Q: What does DFT (r2SCAN) give for beta-NV$_{2}$?
A: The conventional cell volume is 92.97 Å³ and the number of formula units Z is 3.

Task: estimate the DFT (r2SCAN) result for orthorhombic Ge$_{4}$Se$_{5}$Sn in #71.
Answer: conventional cell volume 464.5 Å³ and number of atoms in the cell 20

Q: What does DFT (r2SCAN) give for cubic Al$_{2}$CCuTa$_{3}$ in #227?
A: The conventional cell volume is 1581 Å³ and the number of formula units Z is 16.

Task: estimate the r²SCAN+rVV10 result for rhombohedral In$_{13}$N$_{3}$ in #160.
Answer: conventional cell volume (hexagonal axes) 1071 Å³, number of atoms in the cell 48 and volume per atom 22.31 Å³

Q: What does r²SCAN+rVV10 give for NiAs-type BaO in #194?
A: The conventional cell volume (Z = 2) is 80.91 Å³.

Task: estimate the DFT (PBEsol) result for hexagonal SSc$_{2}$ in #194.
Answer: conventional cell volume 120.7 Å³ and number of atoms in the cell 6

Q: What does SevenNet-0 (machine-learned potential) give for SrPt3Ga2 in P6/mmm?
A: The conventional cell volume is 113.7 Å³ and the number of atoms in the cell is 6.

Task: estimate the hybrid DFT (HSE06) result for triclinic Na$_{2}$Ni$_{3}$O$_{5}$ in #2.
Answer: conventional cell volume (Z = 2) 190.8 Å³

Q: What does SG4 give for trigonal NiRu$_{2}$ in #164?
A: The conventional cell volume is 37.77 Å³ and the number of atoms in the cell is 3.

Q: What does DFT (r2SCAN) give for orthorhombic La$_{2}$Pt$_{3}$Sb in #69?
A: The conventional cell volume (Z = 8) is 1168 Å³ and the volume per atom is 24.34 Å³.

Task: estimate the DFT (PBEsol) result for rutile-type O$_{2}$Zr.
Answer: conventional cell volume (6 atoms) 75.80 Å³ and volume per atom 12.63 Å³

Task: estimate the DFT (r2SCAN) result for cubic NTlY$_{3}$ in #221.
Answer: conventional cell volume (5 atoms) 111.0 Å³